Calculated properties

Within DFT-r2SCAN, As2Sc7Te2 in Imm2 is found to have a mean Bader basin volume (Sc) of 15.4 Å³, a mean Bader basin volume (As) of 31.1 Å³ and a mean Bader basin volume (Te) of 36.7 Å³.

AuCu2PSe4 in I-42m was studied in DFT-r2SCAN, where its mean Bader basin volume (Cu) equals 14.8 Å³, its mean Bader basin volume (Au) equals 25.8 Å³, its mean Bader basin volume (P) equals 16.4 Å³ and its mean Bader basin volume (Se) equals 25.2 Å³.

Within r2SCAN+rVV10, C4H6EuN3O7 in P3221 is found to have a mean Bader basin volume (Eu) of 14.8 Å³, a mean Bader basin volume (C) of 6.7 Å³, a mean Bader basin volume (O) of 15.9 Å³, a mean Bader basin volume (N) of 12.2 Å³ and a mean Bader basin volume (H) of 2.0 Å³.

C10H13NO5 in P-1 was studied in r2SCAN+rVV10, where its mean Bader basin volume (C) equals 9.7 Å³, its mean Bader basin volume (H) equals 3.8 Å³, its mean Bader basin volume (O) equals 18.2 Å³ and its mean Bader basin volume (N) equals 12.5 Å³.

LiPbI3 in P21/m was studied in r2SCAN+rVV10, where its mean Bader basin volume (Li) equals 4.2 Å³, its mean Bader basin volume (Pb) equals 26.9 Å³ and its mean Bader basin volume (I) equals 53.5 Å³.

Al in I4/mmm was studied in DFT-r2SCAN, where its mean Bader basin volume (Al) equals 16.4 Å³.

Au5Sr2Zn5 in Pmmm was studied in DFT-r2SCAN, where its mean Bader basin volume (Sr) equals 18.8 Å³, its mean Bader basin volume (Au) equals 23.5 Å³ and its mean Bader basin volume (Zn) equals 16.3 Å³.

Within r2SCAN+rVV10, C13H13AgN4O3S in P-1 is found to have a mean Bader basin volume (Ag) of 20.6 Å³, a mean Bader basin volume (C) of 9.9 Å³, a mean Bader basin volume (O) of 17.7 Å³, a mean Bader basin volume (N) of 13.5 Å³, a mean Bader basin volume (H) of 6.0 Å³ and a mean Bader basin volume (S) of 5.0 Å³.

Cr5P3 in P63/mcm was studied in DFT-r2SCAN, where its mean Bader basin volume (Cr) equals 9.9 Å³ and its mean Bader basin volume (P) equals 15.2 Å³.

Within r2SCAN+rVV10, Br5CsTl4 in Immm is found to have a mean Bader basin volume (Cs) of 38.5 Å³, a mean Bader basin volume (Tl) of 33.8 Å³ and a mean Bader basin volume (Br) of 40.9 Å³.

Ba3Si2Zn4 in C2/m was studied in DFT-r2SCAN, where its mean Bader basin volume (Ba) equals 29.2 Å³, its mean Bader basin volume (Zn) equals 24.3 Å³ and its mean Bader basin volume (Si) equals 30.8 Å³.

Within DFT-r2SCAN, Ba7Ga4Ge9 in Fmm2 is found to have a mean Bader basin volume (Ba) of 29.3 Å³, a mean Bader basin volume (Ga) of 22.6 Å³ and a mean Bader basin volume (Ge) of 31.0 Å³.

NiS8Ta4 in P63/mmc was studied in DFT-r2SCAN, where its mean Bader basin volume (Ni) equals 10.4 Å³, its mean Bader basin volume (Ta) equals 12.9 Å³ and its mean Bader basin volume (S) equals 21.1 Å³.

Within DFT-r2SCAN, AuMg2Ni2Sc5 in P4/mbm is found to have a mean Bader basin volume (Sc) of 13.4 Å³, a mean Bader basin volume (Mg) of 16.1 Å³, a mean Bader basin volume (Ni) of 33.0 Å³ and a mean Bader basin volume (Au) of 35.3 Å³.

Bi2NSSr6 in Fm-3m was studied in r2SCAN+rVV10, where its mean Bader basin volume (Sr) equals 21.9 Å³, its mean Bader basin volume (Bi) equals 66.8 Å³, its mean Bader basin volume (N) equals 20.4 Å³ and its mean Bader basin volume (S) equals 31.9 Å³.

Tl2GeTe5 in P4/mbm was studied in r2SCAN+rVV10, where its mean Bader basin volume (Tl) equals 29.5 Å³, its mean Bader basin volume (Ge) equals 19.3 Å³ and its mean Bader basin volume (Te) equals 36.0 Å³.

Cu4La2SnZn in P-3m1 was studied in DFT-r2SCAN, where its mean Bader basin volume (La) equals 23.3 Å³, its mean Bader basin volume (Cu) equals 17.7 Å³, its mean Bader basin volume (Zn) equals 18.1 Å³ and its mean Bader basin volume (Sn) equals 25.4 Å³.

Co3Li5O8 in P1 was studied in r2SCAN+U, where its mean Bader basin volume (Li) equals 2.7 Å³, its mean Bader basin volume (Co) equals 6.8 Å³ and its mean Bader basin volume (O) equals 11.6 Å³.

Al2Ge2Y in P-3m1 was studied in DFT-r2SCAN, where its mean Bader basin volume (Y) equals 16.6 Å³, its mean Bader basin volume (Al) equals 9.1 Å³ and its mean Bader basin volume (Ge) equals 34.3 Å³.

AlC4Ti3 in Pm-3m was studied in DFT-r2SCAN, where its mean Bader basin volume (Ti) equals 7.7 Å³, its mean Bader basin volume (Al) equals 3.8 Å³ and its mean Bader basin volume (C) equals 13.3 Å³.

Cl4Hf in P2/c was studied in r2SCAN+rVV10, where its mean Bader basin volume (Hf) equals 11.7 Å³ and its mean Bader basin volume (Cl) equals 30.5 Å³.

HgHfS2 in P3m1 was studied in r2SCAN+rVV10, where its mean Bader basin volume (Hg) equals 35.8 Å³, its mean Bader basin volume (Hf) equals 11.9 Å³ and its mean Bader basin volume (S) equals 27.1 Å³.

Ge3Sc2Zn6 in P-62m was studied in DFT-r2SCAN, where its mean Bader basin volume (Sc) equals 12.7 Å³, its mean Bader basin volume (Zn) equals 15.0 Å³ and its mean Bader basin volume (Ge) equals 23.0 Å³.

Within r2SCAN+rVV10, Au2BaBi4 in P42/mnm is found to have a mean Bader basin volume (Ba) of 28.7 Å³, a mean Bader basin volume (Au) of 27.9 Å³ and a mean Bader basin volume (Bi) of 30.4 Å³.

Within DFT-r2SCAN, CuNi in Pnma is found to have a mean Bader basin volume (Ni) of 11.0 Å³ and a mean Bader basin volume (Cu) of 10.8 Å³.

Within DFT-r2SCAN, ClF3PtRb2 in Amm2 is found to have a mean Bader basin volume (Rb) of 25.5 Å³, a mean Bader basin volume (Pt) of 22.0 Å³, a mean Bader basin volume (Cl) of 31.1 Å³ and a mean Bader basin volume (F) of 15.4 Å³.

Br2Cl3Pu2 in C2/m was studied in r2SCAN+U, where its mean Bader basin volume (Pu) equals 21.5 Å³, its mean Bader basin volume (Br) equals 32.9 Å³ and its mean Bader basin volume (Cl) equals 27.0 Å³.

Within DFT-r2SCAN, Ba3Cu2Zn4 in P-6m2 is found to have a mean Bader basin volume (Ba) of 29.5 Å³, a mean Bader basin volume (Cu) of 24.7 Å³ and a mean Bader basin volume (Zn) of 26.3 Å³.

Within DFT-r2SCAN, AgFe2Pt8 in C2/m is found to have a mean Bader basin volume (Fe) of 9.5 Å³, a mean Bader basin volume (Pt) of 16.6 Å³ and a mean Bader basin volume (Ag) of 13.9 Å³.

C4NbTi5 in C2/m was studied in DFT-r2SCAN, where its mean Bader basin volume (Ti) equals 11.9 Å³, its mean Bader basin volume (Nb) equals 10.8 Å³ and its mean Bader basin volume (C) equals 13.2 Å³.

Within r2SCAN+rVV10, C16H12N2O5 in P-1 is found to have a mean Bader basin volume (C) of 9.4 Å³, a mean Bader basin volume (H) of 5.6 Å³, a mean Bader basin volume (O) of 16.7 Å³ and a mean Bader basin volume (N) of 10.9 Å³.

Mn2PdPt5 in Pbam was studied in DFT-r2SCAN, where its mean Bader basin volume (Mn) equals 9.7 Å³, its mean Bader basin volume (Pd) equals 14.8 Å³ and its mean Bader basin volume (Pt) equals 17.0 Å³.